First-principles data

crystal; symmetry; functional; result
La4Pb3; I-43d, No. 220; GGA-PBEsol; unit cell volume (28 atoms) 930.8 Å³
Au4InGe; P-6m2, No. 187; PET-OMat-S (machine-learned potential); "unit cell volume 115.2 Å³; number of formula units Z 1"
LuUO4; I4/mcm, No. 140; r²SCAN; "unit cell volume 300.7 Å³; number of atoms in the cell 24"
KMg4Sb3; P4/mmm, No. 123; r2SCAN+rVV10; "unit cell volume (8 atoms) 240.4 Å³; volume per atom 30.05 Å³"
SrCaO2; R-3m, No. 166; PET-OMat-S (machine-learned potential); "unit cell volume (hexagonal axes) 190.3 Å³; number of formula units Z 3; volume per atom 15.86 Å³"
AlAsO4; Cmmm; SevenNet-0 (machine-learned potential); "unit cell volume (12 atoms) 111.4 Å³; volume per atom 9.284 Å³"
HfSSe; P3m1; PBE+D3(BJ); "unit cell volume 275.4 Å³; number of atoms in the cell 12; volume per atom 22.95 Å³"
tungsten sulfoselenide; C2/m, No. 12; rev-vdW-DF2; "unit cell volume 465.3 Å³; number of atoms in the cell 24"
MgHfPd; P4/nmm, No. 129; GGA-PBEsol; "unit cell volume 108.7 Å³; number of atoms in the cell 6"
Y2InP; R-3m, No. 166; GGA-PBEsol; "unit cell volume (hexagonal axes, Z = 3) 303.2 Å³; volume per atom 25.27 Å³"
In3PAs2; P63mc, No. 186; GGA-PBEsol; "unit cell volume 326.9 Å³; number of formula units Z 2"
BaZnAlGa2; Imm2, No. 44; HSE; "unit cell volume 224.0 Å³; number of atoms in the cell 10"
Bi3Sb3Se4Te5; Cm; MACE-MPA-0+D3(BJ) (machine-learned potential); unit cell volume (30 atoms) 919.0 Å³
Al4GeO8; C2/m, No. 12; r²SCAN; "unit cell volume 256.9 Å³; number of formula units Z 2"
HfZr2MoC4; Cm, No. 8; r²SCAN; "unit cell volume (16 atoms) 205.0 Å³; volume per atom 12.81 Å³"
lithium trivanadate; P21/m, No. 11; PBE+U; "unit cell volume (24 atoms) 283.4 Å³; volume per atom 11.81 Å³"
ZrAl2Ge; I-4m2, No. 119; r²SCAN; unit cell volume (Z = 2) 136.6 Å³
CoCuAl; Pmmm, No. 47; GGA-PBEsol; unit cell volume (Z = 3) 127.3 Å³
Nb3CrRu2; Cmmm, No. 65; r²SCAN; unit cell volume (24 atoms) 369.1 Å³
Fe4RuIrAl6; I4/mmm; SevenNet-l3i5 (machine-learned potential); unit cell volume (24 atoms) 295.7 Å³
Tl3NbS4; I-43m, No. 217; r²SCAN; "unit cell volume 462.1 Å³; number of atoms in the cell 16; volume per atom 28.88 Å³"
zinc pyroarsenate; C2/c, No. 15; r²SCAN; unit cell volume (Z = 4) 543.8 Å³
Ba3SrNi2H8; Amm2, No. 38; r²SCAN; "unit cell volume 458.6 Å³; number of formula units Z 2"
ZnPt2O6; P-31m, No. 162; r²SCAN; "unit cell volume (Z = 1) 98.55 Å³; volume per atom 10.95 Å³"